At the r²SCAN level, tetragonal BaSr₂F₆ (space group I4/mmm) shows an isochoric specific heat at 298 K of 0.482 J/(g K).
At the r²SCAN level, Na3Ga(HPO4)(PO4)(OH) (space group C2/m) shows an isochoric specific heat at 298 K of 0.791 J/(g K).